Computed values

crystal	space group	method	remark	result
cubic Ni₂GaO₄(100)	Fd3̄m	r2SCAN	on the NiO2 side of (100), N next to Ni, H to O	barrier to splitting adsorbed NH3 in r2SCAN 0.57 eV; energy of NH3's fragments side by side in r2SCAN -0.27 eV; transition-state energy for splitting NH3 in r2SCAN -0.231 eV
tetragonal Ti₄Nb₃Al₉(101)	P4/mmm	r2SCAN	on the Ti2NbAl5 side of (101), N next to Nb and Ti, H to Nb	barrier to splitting adsorbed NH3 in r2SCAN 0.69 eV; transition-state energy for splitting NH3 in r2SCAN -0.395 eV